| Crystal | Symmetry | Functional | Cell volume V [Å³] | Number of atoms in the cell | Volume per atom [Å³] |
|---|---|---|---|---|---|
| potassium hexabromotitanate (K2TiBr6) | Fm-3m, No. 225 | DFT (PBE) | 1199 | 36 | 33.31 |